DFT results

Calculations on Ti₄Ni₁₅Zn in P4/mmm, tetragonal with DFT (r2SCAN) yield a nearest neighbours (Ti–Ni) of 2.49 Å, a nearest neighbours (Ni–Ni) of 2.50 Å and a nearest neighbours (Ni–Zn) of 2.50 Å.

With r2SCAN+rVV10, we obtain for Ag₂SnSe₂ in C2/c, monoclinic a nearest neighbours (Ag–Se) of 2.54 Å and a nearest neighbours (Sn–Se) of 2.86 Å.

Calculations on CsSmCdSe₃ in Cmcm, orthorhombic with r2SCAN+rVV10 yield a nearest neighbours (Cd–Se) of 2.60 Å, a nearest neighbours (Sm–Se) of 2.95 Å and a nearest neighbours (Cs–Se) of 3.60 Å.

Calculations on Ni₂MnTe₆ in C2/m, monoclinic with r2SCAN+rVV10 yield a nearest neighbours (Ni–Te) of 2.55 Å and a nearest neighbours (Mn–Te) of 2.70 Å.